Calculated properties

* Cu3Au(111)/cobalt disilicide (110) interface: r2SCAN+rVV10 work of separation 3.06 J/m^2, work of adhesion (lesser of the work of separation and twice the metal surface energy) 3.06 J/m^2, wetting angle 28 degrees, metal–substrate distance 2.02 Å
* zirconium dihydride (101) (I4/mmm)/arsenic triselenide (010) (P21/c): r2SCAN+rVV10 (remark: this method failed a lab check: work of separation) work of separation 1.06 J/m^2
* niobium diselenide/monolayer antimonene contact: r2SCAN+rVV10 work per unit area to rigidly separate the interface 0.320 J/m^2, interlayer spacing at the contact 3.211 Å, contact work function 5.804 eV, VL shift on addition of the two-dimensional layer -0.926 eV
* In5PAs3Sb [Imm2]: HSEsol calculated energy band gap 0.24 eV
* ordered Ga2Te1.75Se1.25 [Pm]: r2SCAN+rVV10 modulus of elasticity in shear 17 GPa, Young's modulus of elasticity 41 GPa
* Zr2BeAl3 [P63/mmc]: linear response in r2SCAN electron-phonon mass enhancement parameter λ 0.17
* C17H11IN6 [Cc]: r2SCAN+rVV10 effective hole mass mh parallel to [101] 2.0 mₑ
* ordered Sc0.5Al0.5N [Pmc21], Mg at the Al position, in the growth that favours it most: r2SCAN with HSE06 band edges defect formation energy with EF halfway between the VBM and CBM 0.15 eV